Computed values

| Crystal | Symmetry | Theory | Result |
|---|---|---|---|
| Pb2HfTiO6 | No. 123 | DFT-PBE | unit cell volume 135.1 Å³; number of formula units Z 1 |
| AgZnGaS3 | Cm | PET-OMAD-S (machine-learned potential) | unit cell volume (Z = 2) 244.7 Å³ |
| calcium diiodide | No. 164 | r2SCAN+rVV10 | conventional cell volume 120.5 Å³; number of atoms in the cell 3 |
| Au4SnPbSb4 | No. 12 | DFT-HSE06 | conventional cell volume (Z = 2) 491.0 Å³ |